First-principles data

| crystal | space group | system | theory | result |
|---|---|---|---|---|
| Cs3As2Cl9 | P-3m1 | holes | HSE06 + spin-orbit coupling | highest power factor over relaxation time (300 K) 4.8 ×10¹⁰ W/(m K² s); highest power factor over relaxation time (600 K) 11 ×10¹⁰ W/(m K² s); highest power factor over relaxation time (900 K) 16 ×10¹⁰ W/(m K² s) |
| vertical Mo0.5W0.5Se2/PtSSe heterostructure of monolayers | - | - | r²SCAN+rVV10 | binding energy 16.03 meV/Å²; spacing 3.525 Å; interface dipole -0.042 eV |